GaSb (110) [F-43m] deposited on Th3P4 (110) [I-43d]; r2SCAN+rVV10 with HSE06 band edges; valence band offset of GaSb with respect to Th3P4 0.73 eV; conduction band offset of GaSb with respect to Th3P4 0.80 eV
C15 CaPt2 (space group Fd-3m); DFT-r2SCAN; ε″ (interband, 0.5 eV) 61; ε″ (interband, 0.75 eV) 31; ε″ (interband, 1 eV) 24; ε″ (interband, 1.25 eV) 32; ε″ (interband, 1.5 eV) 29; ε″ (interband, 2 eV) 16
In4SnS8 (space group R3m); DFT-r2SCAN (remark: signs depend on the cell's orientation); electronic term of the EO tensor element r33 3.90 pm/V; electronic term of the EO tensor element r22 1.75 pm/V; electronic term of the EO tensor element r13 -1.37 pm/V; electronic term of the EO tensor element r51 -1.32 pm/V
Pd3B/c-BN (001) contact; r2SCAN with HSE06 band edges (remark: this method failed its lab check); barrier height ΦBn 3.18 eV; barrier height ΦBp 2.60 eV
RhCo7Ta4 (space group No. 2); DFT-PBEsol; isotropic aggregate VP 5.418 km/s; S-wave velocity of the polycrystalline material 2.757 km/s; elastic Debye temperature θD 394.6 K
In4MnTlS8 (space group No. 160); DFT-r2SCAN; atomic volume 23.6 Å^3/atom
Sc6MgC2O6 (space group No. 225); a learned potential, quasi-harmonic to first order, on a structure that the potential relaxed and DFT didn't; orientationally averaged coefficient of linear thermal expansion α at 300 K from a machine-learned interatomic potential 9.1 ×10⁻⁶ K⁻¹; average linear CTE (300–1000 K, MLIP) 10.6 ×10⁻⁶ K⁻¹; average Grüneisen parameter at 300 K from a machine-learning potential 1.77; thermal pressure coefficient αK_T at 300 K (MLIP) 4.76 MPa/K; axial thermal expansivity along a at T = 300 K using a machine-learned force field 9.1 ×10⁻⁶ K⁻¹; MLIP-predicted axial thermal expansion coefficient αb at 300 K 9.1 ×10⁻⁶ K⁻¹
TaGaBr6 (space group No. 12); r2SCAN + spin-orbit coupling; spin splitting of the valence band 0.00 meV; valence-band linear Rashba/Dresselhaus spin-splitting coefficient 0.00 eV Å; spin splitting ΔCB 0.00 meV; conduction band spin splitting parameter αc 0.00 eV Å
CaBaGe4Se10 (space group No. 1); DFT-r2SCAN; atomic volume 28.1 Å^3/atom
Y2Si4CN6 (001) surface (space group No. 14), outermost layer a half-occupied layer of N, subsurface N, from the bulk band edges; DFT-HSE06; surface ionisation energy 5.82 eV
HfMg6O8 (space group No. 225), conduction electrons; r2SCAN + spin-orbit coupling; Seebeck coefficient (1e+18 cm⁻³ doping, 300 K) -369 μV K⁻¹; Seebeck coefficient (1e+19 cm⁻³ doping, 300 K) -182 μV K⁻¹; Seebeck coefficient (1e+20 cm⁻³ doping, 300 K) -53 μV K⁻¹
Ag6TeO8 (space group No. 148); DFT-r2SCAN; Vzz(Ag) -11.6 ×10²¹ V/m²; EFG asymmetry parameter η at the Ag site 0.92; Vzz(Te) 0.46 ×10²¹ V/m²; EFG asymmetry parameter η at the Te site 0.04
GaIr2MgSc4 (space group No. 166); DFT-r2SCAN; atomic volume 18.0 Å^3/atom
Lu2BaO4 (space group No. 62), Vac_{O} center, crystallographic site 4c, frac. coords. [0.07, 0.25, 0.57]; DFT-HSE06 (remark: further charges may be stable); zero-phonon line energy E_ZPL for capture of a hole by the defect with charge +1 2.95 eV; E_rel (h⁺ capture at q = +1) 0.89 eV; average phonon energy for hole capture in charge state +1 46 meV; lower bound on the HR factor for hole capture at charge +1 19.4; classical barrier ΔEb for non-radiative hole capture in the +1 charge state 1.19 eV; PL peak position for radiative hole capture by the +1 charge state 2.06 eV
Zn8CuRh2 (space group No. 71); DFT-r2SCAN; average volume of rhodium atoms by Bader partitioning 17.8 Å^3; average volume of copper atoms by Bader partitioning 13.8 Å^3; average volume of zinc atoms by Bader partitioning 12.8 Å^3
Au2Ni4MnMgN2 (space group No. 139), -1% isotropic strain within the (100) plane; DFT-PBEsol (remark: not the ground state); softest optical mode frequency at q = 0 (negative if unstable) 59.23 cm^-1
In2MgF4 (space group No. 15); DFT-r2SCAN; occupation n_5s per In atom 1.6; barycentre of the filled part of the In 5s band referenced to the valence band edge Ev -3.20 eV; occupation n_5p per In atom 0.8; barycentre of the filled part of the In 5p band referenced to the valence band edge Ev -4.27 eV; occupation n_2p per F atom 5.7; barycentre of the filled part of the F 2p band referenced to the valence band edge Ev -5.77 eV
ZnAs2Cl2 (space group R-3m); HSE06+D3; formation energy from the elements -0.75 eV atom⁻¹
Ni2IrPdAl4 (space group R-3m); DFT-r2SCAN (remark: metallic, and in good metals electrons carry most of the heat); ratio of bulk modulus to shear modulus 2.54; longitudinal speed of sound 5.84 km/s; shear sound velocity 2.97 km/s; average acoustic velocity 3.33 km/s; θD 422 K; glass limit of κ_lat 1.2 W/mK
Zn5Pd2RhMg2 (space group No. 127); DFT-r2SCAN; average Bader charge of Mg 1.58 e; average Bader charge of Rh -0.72 e; average Bader charge of Pd -1.27 e; average Bader charge of Zn 0.02 e
BiFeLa3 (space group No. 160); DFT-PBEsol (remark: doubtful); average nearest-neighbor distance ⟨dNN⟩ 2.705 Å
TaFeAgO6 (space group P312); DFT-HSE06; computed band gap 0.00 eV
ZrSc2Sb3 (space group No. 139); r2SCAN+rVV10; computed Eg^SOC 0.00 eV
InAg2Ba (space group No. 166); DFT-r2SCAN; occupation n_5p per In atom 3.0; mean energy of the filled indium 5p states measured from the Fermi level -1.93 eV
Ir6Ca4O19 (space group No. 197); DFT-r2SCAN; DOS at EF with SOC 0.33 per eV per atom; cohesive energy Ec including the spin-orbit interaction 5.02 eV atom⁻¹
NiCrCaAs2 (103) surface (space group No. 119), outermost layer Ni, subsurface As; DFT-r2SCAN; WF 4.14 eV
C12H23NO6 (space group P1); r2SCAN+rVV10; energy above hull (E_hull) 129 meV/atom; cohesion energy 4.43 eV atom⁻¹; mass density 1.31 g cm⁻³
CuRbFCl2 (space group No. 140); DFT-r2SCAN; atomic volume 21.6 Å^3/atom
B20 cobalt monosilicide; r2SCANh; net magnetization 0.00 μB/atom
zirconium digermanide (ZrGe2) (space group No. 63), dilute limit of Ca doping; DFT-r2SCAN (remark: it replaces Zr); E_sol at the solubility limit 0.67 eV; volume change 6.6 Å³ per solute atom
Ga2GeO5 (space group Cmcm), neutral O vacancy, site 8f at 0 0.05 0.62, O-rich; DFT-r2SCAN; formation energy before geometry optimization 5.28 eV; total moment difference (final − initial) 0.0 μB
C2H6N4Se2 (space group No. 14); rev-vdW-DF2; computed band gap 1.13 eV